Simulation summary

| compound | space group | theory | spin magnetisation [T] |
|---|---|---|---|
| Co4 Sb2 Y1 | P42/mnm | r2SCAN + spin-orbit coupling | 0.62 |
| Mn1 Ti4 V1 | C2/m | r2SCAN + spin-orbit coupling | 0.20 |
| Fe3 Pd3 Rh2 | Pmmm | r2SCAN + spin-orbit coupling | 1.35 |